Calculated properties

formula; symmetry; functional; result
monoclinic Nb5In2; C2/m, No. 12; DFT-r2SCAN; "Nb 4d PDOS at EF (states/eV/Nb atom) 1.00; In 5s PDOS at EF (states/eV/In atom) 0.036; In 5p PDOS at EF (states/eV/In atom) 0.27"
tetragonal Ta4Mo; I4/mmm, No. 139; DFT-r2SCAN; "Ta 5d PDOS at EF (states/eV/Ta atom) 0.91; Mo 4d PDOS at EF (states/eV/Mo atom) 0.98"
monoclinic YAgCuTe3; P21/m, No. 11; r2SCAN+rVV10; "Ag 4d PDOS at EF (states/eV/Ag atom) 0.21; Y 4d PDOS at EF (states/eV/Y atom) 0.27; Cu 3d PDOS at EF (states/eV/Cu atom) 0.18; Te 5s PDOS at EF (states/eV/Te atom) 0.010; Te 5p PDOS at EF (states/eV/Te atom) 0.66"
tetragonal Rh4AuAl5; P4/mmm, No. 123; DFT-r2SCAN; "Rh 4d PDOS at EF (states/eV/Rh atom) 0.33; Au 5d PDOS at EF (states/eV/Au atom) 0.071; Al 3p PDOS at EF (states/eV/Al atom) 0.15"
Mg2PtZn6; C2/m; DFT-r2SCAN; "Pt 5d PDOS at EF (states/eV/Pt atom) 0.16; Zn 3d PDOS at EF (states/eV/Zn atom) 0.006"
hexagonal Nb3InB2; P63/mmc, No. 194; DFT-r2SCAN; "Nb 4d PDOS at EF (states/eV/Nb atom) 0.67; In 5s PDOS at EF (states/eV/In atom) 0.011; In 5p PDOS at EF (states/eV/In atom) 0.080; B 2p PDOS at EF (states/eV/B atom) 0.043"
orthorhombic V2MnRh3; Cmmm, No. 65; DFT-r2SCAN; "V 3d PDOS at EF (states/eV/V atom) 0.88; Mn 3d PDOS at EF (states/eV/Mn atom) 0.42; Rh 4d PDOS at EF (states/eV/Rh atom) 0.37"
tetragonal Ca4PtAg; P4/mmm, No. 123; DFT-r2SCAN; "Ca 3d PDOS at EF (states/eV/Ca atom) 0.29; Pt 5d PDOS at EF (states/eV/Pt atom) 0.059; Ag 4d PDOS at EF (states/eV/Ag atom) 0.016"
rhombohedral CrMn4Co10Si5; R-3m, No. 166; DFT-r2SCAN; "Cr 3d PDOS at EF (states/eV/Cr atom) 0.82; Mn 3d PDOS at EF (states/eV/Mn atom) 0.30; Co 3d PDOS at EF (states/eV/Co atom) 0.21; Si 3p PDOS at EF (states/eV/Si atom) 0.14"
orthorhombic Ti5Sn2P2; Cmce, No. 64; DFT-r2SCAN; "Ti 3d PDOS at EF (states/eV/Ti atom) 0.54; Sn 5s PDOS at EF (states/eV/Sn atom) 0.015; Sn 5p PDOS at EF (states/eV/Sn atom) 0.14; P 3p PDOS at EF (states/eV/P atom) 0.034"
orthorhombic V3W; Immm, No. 71; DFT-r2SCAN; "V 3d PDOS at EF (states/eV/V atom) 1.32; W 5d PDOS at EF (states/eV/W atom) 0.48"
monoclinic La4GeTeSe2; P2/m, No. 10; r2SCAN+rVV10; Se 4p PDOS at EF (states/eV/Se atom) 0.054
orthorhombic Sc5RhPd2; Pbam, No. 55; DFT-r2SCAN; "Sc 3d PDOS at EF (states/eV/Sc atom) 0.68; Rh 4d PDOS at EF (states/eV/Rh atom) 0.16; Pd 4d PDOS at EF (states/eV/Pd atom) 0.13"
orthorhombic Sc3HfZr4; Pmn21, No. 31; DFT-r2SCAN; "Sc 3d PDOS at EF (states/eV/Sc atom) 0.93; Hf 5d PDOS at EF (states/eV/Hf atom) 0.82; Zr 4d PDOS at EF (states/eV/Zr atom) 1.00"
tetragonal La2RuPd3As4; P-4m2, No. 115; DFT-r2SCAN; "La 5d PDOS at EF (states/eV/La atom) 0.35; La 4f PDOS at EF (states/eV/La atom) 0.058; Ru 4d PDOS at EF (states/eV/Ru atom) 0.77; Pd 4d PDOS at EF (states/eV/Pd atom) 0.16; As 4s PDOS at EF (states/eV/As atom) 0.023; As 4p PDOS at EF (states/eV/As atom) 0.19"
hexagonal HfAu2Zn; P63/mmc, No. 194; DFT-r2SCAN; "Hf 5d PDOS at EF (states/eV/Hf atom) 1.41; Au 5d PDOS at EF (states/eV/Au atom) 0.15; Zn 3d PDOS at EF (states/eV/Zn atom) 0.007"
YZrCu2Ga2; P-6m2; DFT-r2SCAN; "Y 4d PDOS at EF (states/eV/Y atom) 0.67; Zr 4d PDOS at EF (states/eV/Zr atom) 0.78; Cu 3d PDOS at EF (states/eV/Cu atom) 0.085; Ga 4s PDOS at EF (states/eV/Ga atom) 0.010; Ga 4p PDOS at EF (states/eV/Ga atom) 0.19"
tetragonal CrPd9Sn2; P4/mmm, No. 123; DFT-r2SCAN; "Cr 3d PDOS at EF (states/eV/Cr atom) 2.09; Pd 4d PDOS at EF (states/eV/Pd atom) 0.54; Sn 5s PDOS at EF (states/eV/Sn atom) 0.070; Sn 5p PDOS at EF (states/eV/Sn atom) 0.30"
monoclinic Ba8Fe3N8; C2/m, No. 12; DFT-r2SCAN; "Ba 5d PDOS at EF (states/eV/Ba atom) 0.20; Fe 3d PDOS at EF (states/eV/Fe atom) 0.24; N 2p PDOS at EF (states/eV/N atom) 0.070"
CaYCuGa; F-43m; DFT-r2SCAN; "Ca 3d PDOS at EF (states/eV/Ca atom) 0.38; Y 4d PDOS at EF (states/eV/Y atom) 0.76; Cu 3d PDOS at EF (states/eV/Cu atom) 0.15; Ga 4s PDOS at EF (states/eV/Ga atom) 0.023; Ga 4p PDOS at EF (states/eV/Ga atom) 0.84"
tetragonal La2CoSb4; P-4m2, No. 115; r2SCAN+rVV10; "La 5d PDOS at EF (states/eV/La atom) 0.29; La 4f PDOS at EF (states/eV/La atom) 0.080; Co 3d PDOS at EF (states/eV/Co atom) 0.66; Sb 5s PDOS at EF (states/eV/Sb atom) 0.026; Sb 5p PDOS at EF (states/eV/Sb atom) 0.30"
tetragonal Sc5MnCu4; P4/mmm, No. 123; DFT-r2SCAN; "Sc 3d PDOS at EF (states/eV/Sc atom) 0.68; Mn 3d PDOS at EF (states/eV/Mn atom) 0.53; Cu 3d PDOS at EF (states/eV/Cu atom) 0.090"
monoclinic Ba2MgIn2; C2/m, No. 12; DFT-r2SCAN; "Ba 5d PDOS at EF (states/eV/Ba atom) 0.73; In 5s PDOS at EF (states/eV/In atom) 0.023; In 5p PDOS at EF (states/eV/In atom) 0.84"
rhombohedral Ni4Al3Si; R3, No. 146; DFT-r2SCAN; "Ni 3d PDOS at EF (states/eV/Ni atom) 0.26; Al 3p PDOS at EF (states/eV/Al atom) 0.16; Si 3p PDOS at EF (states/eV/Si atom) 0.16"